| Compound | Symmetry | Functional | Spin magnetisation [T] |
|---|---|---|---|
| B$_{2}$Co$_{5}$P | I4/mcm | r2SCAN + spin-orbit coupling | 0.93 |